Compound	Symmetry	Method	Result
Ca3P2O8	P21/c	DFT (r2SCAN)	nearest neighbours (P–O) 1.53 Å; nearest neighbours (Ca–O) 2.26 Å
kieserite-type MgSeO4·H2O	-	DFT (r2SCAN)	nearest neighbours (H–O) 0.99 Å; nearest neighbours (Se–O) 1.63 Å; nearest neighbours (Mg–O) 2.02 Å
HgAgTlF6	P42nm	DFT (r2SCAN)	nearest neighbours (Tl–F) 2.16 Å; nearest neighbours (Hg–F) 2.26 Å; nearest neighbours (Ag–F) 2.34 Å
Sc6P3TeS2	C2/m	DFT (r2SCAN)	nearest neighbours (Sc–P) 2.54 Å; nearest neighbours (Sc–S) 2.68 Å; nearest neighbours (Sc–Te) 2.86 Å